Simulation summary

Crystal; Symmetry; Theory; Remark; Result
C8H9NO3; P-1; r2SCAN+rVV10; -; "elastic constant (C24) -0.6 GPa; elastic constant (C25) 4.6 GPa; elastic constant (C26) -3.7 GPa; elastic constant (C34) -2.2 GPa; elastic constant (C35) -9.4 GPa; elastic constant (C36) 3.3 GPa"
MnIn₂F₈; C2/m; r2SCAN+U; -; "elastic constant (C11) 200 GPa; elastic constant (C12) 63.4 GPa; elastic constant (C13) 86.6 GPa; elastic constant (C22) 176 GPa; elastic constant (C23) 40.9 GPa; elastic constant (C33) 83.7 GPa"
Ag4Ga3Al; C2/m; r2SCAN; -; elastic constant (C46) 8.8 GPa
Ca2MnCu3As4; P-4m2; r2SCAN; -; "elastic constant (C11) 121 GPa; elastic constant (C12) 63.3 GPa; elastic constant (C13) 54.8 GPa; elastic constant (C33) 142 GPa; elastic constant (C44) 42.1 GPa; elastic constant (C66) 25.0 GPa"
KMnP₄O₁₂; C2/m; r2SCAN+U; elastically unstable; "elastic constant (C11) 106 GPa; elastic constant (C12) 9.6 GPa; elastic constant (C13) 29.3 GPa; elastic constant (C22) 101 GPa; elastic constant (C23) 27.4 GPa; elastic constant (C33) 74.6 GPa"
Li₅NI₂; Immm; r2SCAN; -; "elastic constant (C44) 11.7 GPa; elastic constant (C55) 8.0 GPa; elastic constant (C66) 22.7 GPa"
TaNb₁₄In; P4/mmm; r2SCAN; -; "elastic constant (C11) 247 GPa; elastic constant (C12) 133 GPa; elastic constant (C13) 132 GPa; elastic constant (C33) 247 GPa; elastic constant (C44) 28.5 GPa; elastic constant (C66) 34.6 GPa"
La₃RuAl₃Si₂; P-62m; r2SCAN; -; "elastic constant (C11) 104 GPa; elastic constant (C12) 49.1 GPa; elastic constant (C13) 62.3 GPa; elastic constant (C33) 169 GPa; elastic constant (C44) 78.5 GPa"
CrW2Se4S2; Pc; r2SCAN+rVV10; -; "elastic constant (C11) 46.5 GPa; elastic constant (C12) 15.1 GPa; elastic constant (C13) 18.1 GPa; elastic constant (C22) 190 GPa; elastic constant (C23) 36.2 GPa; elastic constant (C33) 184 GPa"
BaNi₄Sn₁₂; Im-3; r2SCAN; -; "elastic constant (C11) 138 GPa; elastic constant (C12) 40.3 GPa; elastic constant (C44) 16.3 GPa"
CuCo₄GaS₈; F-43m; r2SCAN; -; "elastic constant (C11) 192 GPa; elastic constant (C12) 83.8 GPa; elastic constant (C44) 74.3 GPa"
Zr₃IrPd₂; Cmmm; r2SCAN; -; "elastic constant (C11) 231 GPa; elastic constant (C12) 137 GPa; elastic constant (C13) 158 GPa; elastic constant (C22) 181 GPa; elastic constant (C23) 129 GPa; elastic constant (C33) 185 GPa"